First-principles data

Q: What does r2SCAN give for Al2FeCr3 (P4mm)?
A: The real relative permittivity (n² − k²) at 633 nm is 13 and the optical dielectric constant (imaginary part, 633 nm) is 23.

Task: estimate the r²SCAN + spin-orbit coupling result for FeSi (Pm-3m) (remark: The undoped crystal's own electrons and holes change the coefficient by 10 μV/K or more up to 10²¹ per cm³ at 300 K, up to 10²¹ at 600 K and up to 10²¹ at 900 K, and the second set's often at heavier doping and lower temperature too. Those values hang on the overlap, and on giving electrons and holes the same relaxation time).
Answer: intrinsic conductivity per unit relaxation time (σ/τ) at room temperature 110 ×10¹⁸ per Ω m s, intrinsic conductivity per unit relaxation time (σ/τ) at T = 600 K 140 ×10¹⁸ per Ω m s and intrinsic conductivity per unit relaxation time (σ/τ) at T = 900 K 160 ×10¹⁸ per Ω m s

Task: estimate the OFR2 result for AgBaF6 (C2/m).
Answer: ΔEf -2.07 eV atom⁻¹

Q: What does r2SCAN give for Ni4Pt3Ge4 (P3m1) (+1.6% [0001] uniaxial strain)?
A: The volume is 14.3 Å^3/atom.

Task: estimate the MACE-MPA-0 (machine-learned potential) result for Pd4Cu (I4/m).
Answer: ΔEf -0.04 eV atom⁻¹

Task: estimate the r2SCAN result for PtPdYCa (Amm2) (remark: metallic, and in good metals electrons carry most of the heat).
Answer: K/μ 2.61, compressional wave velocity 3.87 km/s, transverse speed of sound 1.95 km/s, average speed of sound 2.18 km/s, θD 230 K and minimum lattice thermal conductivity 0.54 W m⁻¹ K⁻¹

Q: What does r2SCAN give for VCo5Al2 (R-3m) (remark: doubtful)?
A: The density of electronic states g(E) within roughly 0.2 eV on either side of the Fermi level is 0.663 states/eV per atom, the degree of spin polarisation around EF is -8.34 % and the largest single-site spin moment (m_max) is 2.091 μ_B.

Q: What does r2SCAN give for SnMgAs2 (P-4m2)?
A: The net magnetization is 0.00 μ_B/atom.

Q: What does r2SCAN give for PtMo (Pmma) (+0.5% [100] uniaxial strain)?
A: The longest Pt–neighbour distance in the first coordination sphere is 2.827 Å and the average lateral strain is -0.114 %.

Q: What does PBEsol give for BiCaAsO6 (P312) (+1% equibiaxial strain in (11-20), other strain components zero) (remark: without LO-TO splitting)?
A: The ω_max(Γ) is 629 cm-1.

Q: What does r2SCAN give for Au4AgCu2 (Pbam)?
A: The Vzz at the Ag nucleus is 4.70 ×10²¹ V/m² and the EFG asymmetry (Ag) is 0.42.

Task: estimate the HSE06 result for Ti-site Fe in tetragonal TiSrO3 (remark: sensitive to the host's soft mode; the perfect host can distort, which the reference lacks).
Answer: metastable donor level (0/+1) above Ev 0.88 eV, metastable donor level (0/+1) below Ec 2.51 eV, metastable acceptor level (-1/0) above Ev 0.82 eV and metastable acceptor level (-1/0) below Ec 2.56 eV

Q: What does r2SCAN give for ErCuS2 (Pnma)?
A: The Vzz at the Cu nucleus is -3.09 ×10²¹ V/m², the EFG asymmetry (Cu) is 0.08, the magnitude of CQ(Cu) is 16.5 MHz and the highest ν_NQR(Cu) is 8.24 MHz.

Q: What does r2SCAN give for Sb-site P (site 1 of 6) in AlGaIn4Sb6 (Pmm2) (on 1 of 12 sublattice sites) (remark: doubtful)?
A: The ΔE_sub is 0.10 eV.

Task: estimate the r2SCAN result for a random alloy of CuAlS0.214Se1.786 (I-42d).
Answer: energy of mixing 2.9 meV per atom, interaction parameter Ω 0.061 eV per shared site, crystallographic density Dx 4.66 g/cm3 and excess volume relative to Vegard's law 0.0 %

Q: What does r2SCAN give for Ga2Nb3Ta (Cmmm)?
A: The reflectance at a wavelength of 450 nm is 55 %, the reflectance at a wavelength of 550 nm is 58 %, the reflectance at a wavelength of 633 nm is 58 % and the reflectance at a wavelength of 650 nm is 58 %.

Q: What does r2SCAN give for Rh9Hf3Y3Si2 (P-62m)?
A: The real relative permittivity (n² − k²) at 633 nm is -3.1 and the optical dielectric constant (imaginary part, 633 nm) is 17.

Task: estimate the PBEsol result for SnSi4Ge3C2 (Imm2).
Answer: ΔEf 0.27 eV atom⁻¹

Q: What does r²SCAN+rVV10 give for TiSe2 (P6_3mc)?
A: The light transmittance τv of a 10 nm layer is 56 %, the hyperbolic spectral bandwidth Δ(ħω) is 0.00 eV and the mean imaginary part of the interband dielectric function from 800 to 2500 nm is 14.

Task: estimate the r²SCAN with HSE06 band edges result for K vacancy in KNa2O(OH) (I4mm) (in the growth that favours it most) (remark: further charges may be stable).
Answer: defect formation energy at mid-gap 0.30 eV

Q: What does r²SCAN+rVV10 give for PbSe (P63/mmc)?
A: The formation energy relative to the convex hull is 158 meV per atom, the cohesive energy (E_coh) is 3.41 eV atom⁻¹, the crystallographic density Dx is 6.72 g/cm3 and the formation enthalpy with spin-orbit coupling is -0.414 eV atom⁻¹.
As measured, PbSe (Fm-3m) has a cohesive energy of 523 kJ/mol (heats of formation) and a density of 8.15 g/cm³ (300 K). As measured, PbSe (cubic, Fm-3m) has a formation enthalpy of -103 kJ/mol.

Task: estimate the SevenNet-l3i5 (machine-learned potential) result for NbVN (P4/nmm).
Answer: bulk modulus 218 GPa

Q: What does r2SCAN give for PaCl4F (I4/m)?
A: The r2SCAN electronic dielectric constant is 3.04.

Task: estimate the r2SCAN result for BiSn2La5 (I4/mcm) (remark: metallic, and in good metals electrons carry most of the heat).
Answer: K/μ 1.72, compressional wave velocity 3.33 km/s, transverse speed of sound 1.90 km/s, average speed of sound 2.11 km/s, θD 194 K and minimum lattice thermal conductivity 0.38 W m⁻¹ K⁻¹

Task: estimate the MACE-MPA-0 (machine-learned potential) result for Ti3In (I4/mmm) (+2% uniaxial strain along [001]).
Answer: minimum optical phonon frequency ω_min at the Γ point (imaginary modes negative) 120.0 cm-1

Q: What does Boltzmann equation in the hybrid HSE06, with Pt's mass set to 48 give for RhPtAgO4 (P2/m) (temperature: 300, mass of: Pt, mass: 48.0)?
A: The direction-averaged lattice thermal conductivity κ_lat at room temperature from the HSE06 phonon BTE with one element's atomic mass altered is 57.67 W m⁻¹ K⁻¹, the phonon thermal conductivity κph in the best heat-conducting direction at room temperature from HSE06 Boltzmann transport, with the mass of one atomic species altered is 87.70 W m⁻¹ K⁻¹, the HSE06 Boltzmann-transport lattice thermal conductivity κl along the poorest-conducting direction at room temperature after mass substitution on one element is 24.11 W m⁻¹ K⁻¹, the κph along the most conductive direction divided by κph along the least conductive at room temperature (Peierls–Boltzmann equation, HSE06, one element's mass artificially changed) is 3.64, the HSE06-BTE mean phonon thermal conductivity κph at room temperature with no isotope disorder and the mass of one element substituted is 58.22 W m⁻¹ K⁻¹ and the mean frequency-normalised phonon broadening at room temperature from HSE06 Boltzmann transport with one element's atomic mass artificially changed is 1.00 %.

Task: estimate the r²SCAN+rVV10 result for Rb4AgAuP2 (C2/m).
Answer: splitting of the top two valence bands 0.43 eV

Q: What does r2SCAN give for In2Mg7La3 (R-3m)?
A: The La 5d PDOS at EF (states/eV/La atom) is 1.85, the La 4f PDOS at EF (states/eV/La atom) is 0.12, the In 5s PDOS at EF (states/eV/In atom) is 0.049 and the In 5p PDOS at EF (states/eV/In atom) is 0.59.

Q: What does HSE06 give for AlSb (P6_3/mmc)?
A: The minimum optical phonon frequency ω_min at the Γ point (imaginary modes negative) is 109.0 cm-1.

Task: estimate the LDA result for VTiSi (P4/nmm).
Answer: ΔEf -0.72 eV atom⁻¹

Q: What does r2SCAN give for InZnIrRh (F-43m)?
A: The Rh 4d PDOS at EF (states/eV/Rh atom) is 0.41, the Ir 5d PDOS at EF (states/eV/Ir atom) is 0.41, the Zn 3d PDOS at EF (states/eV/Zn atom) is 0.012, the In 5s PDOS at EF (states/eV/In atom) is 0.025 and the In 5p PDOS at EF (states/eV/In atom) is 0.13.

Task: estimate the r²SCAN+rVV10 result for OsSrNa2Cl8 (P2/m).
Answer: effective mass of electrons 48.00 mₑ